Computed values

Formula  Symmetry  Theory  Result
Ag2B  Immm, #71  PET-MAD-S 1.6 (machine-learned potential)  cell volume (6 atoms) 88.03 Å³; volume per atom 14.67 Å³
Cu2PoO4  I4_1/a, #88  r2SCAN+U  cell volume 315.6 Å³; number of atoms in the cell 28